Simulation summary

## TlSnBr3 (space group Cmcm)
r2SCAN+rVV10 results
net magnetic moment: 0.00 μB per formula unit

## Ga5As3P2 (space group Imm2)
HSE06 results
net magnetic moment: 0.00 μB per formula unit

## Mn2Be3Ga (space group R-3m)
LDA results
net magnetic moment: 2.79 μB per formula unit

## Zr4CoCuP2 (space group Pm)
r²SCAN results
net magnetic moment: 0.00 μB per formula unit

## ScTaFe3Pt3 (space group P-4m2)
PBE results
remark: another spin order may be lower
net magnetic moment: 5.70 μB per formula unit

## Na2MnCoAs2 (space group P-4m2)
WC results
remark: doubtful; another spin order may be lower
net magnetic moment: 1.63 μB per formula unit

## Zn5Zr2Se4Cl10 (space group P2)
HSE06+D3 results
net magnetic moment: 0.00 μB per formula unit

## LaMg4Tl2 (space group P42/mnm)
r²SCAN results
net magnetic moment: 0.00 μB per formula unit

## LiZn2Ta2F15 (space group R-3c)
r²SCAN results
net magnetic moment: 0.00 μB per formula unit

## Na2CaC (space group Fm-3m)
r2SCAN+rVV10 results
net magnetic moment: 0.00 μB per formula unit

## Tl2GeO3 (space group Pnma)
r²SCAN results
net magnetic moment: 0.00 μB per formula unit

## Hg2CdCl4 (space group C2/m)
HSE06+D3 results
net magnetic moment: 0.00 μB per formula unit

## La3MoAs5 (space group P4/nmm)
r2SCAN+rVV10 results
net magnetic moment: 0.00 μB per formula unit

## NiIrO3 (space group R-3)
r²SCAN results
net magnetic moment: 1.0 μB per formula unit

## Rh2BiSb (space group Amm2)
r2SCAN+rVV10 results
net magnetic moment: 0.00 μB per formula unit

## BiSbS3 (space group Pnma)
HSE06+D3 results
net magnetic moment: 0.00 μB per formula unit